DFT results

| Formula | Symmetry | Theory | Remark | Hole mass (harmonic mean over directions) [m_e] |
|---|---|---|---|---|
| Hg₃MgZn₃Se₇ | P1 | SOGGA | doubtful: the gap is so narrow that the bands may be inverted | 0.093 |